DFT results

Within r2SCAN with HSE06 band edges, Nb replacing Ti (Nb_Ti) in ordered Hf0.75Ti0.25O2 (P-1) (remark: further charges may be stable) is found to have a 0–0 transition energy for hole capture starting from charge state 0 of 3.66 eV. Within r2SCAN+rVV10 with HSE06 band edges, Fe on In's site in InAlTe3 (Cc) is found to have a zero-phonon line for electron capture in charge state 0 of 0.98 eV, a Franck-Condon shift d_FC for capture of an electron by a center of charge 0 of 0.15 eV, a ⟨ħω⟩ (e⁻ capture, initial q = 0) of 25 meV, a lower limit on the Huang–Rhys factor for electron capture by a center of charge 0 of 5.7, a classical barrier for nonradiative electron capture in the 0 charge state of 1.20 eV and a photoluminescence peak energy for radiative recombination of a conduction-band electron with the defect in charge state 0 of 0.84 eV.